Calculated properties

Calculations on V5FeRu4 (space group P4/mmm) with DFT-r2SCAN yield a total magnetic moment per atom of 0.11 μB/atom.
Calculations on Sr$_{2}$MnGe$_{2}$O$_{7}$ (space group P-42$_{1}$m, no. 113) with r2SCAN+U yield a total magnetic moment per atom of 0.00 μB/atom.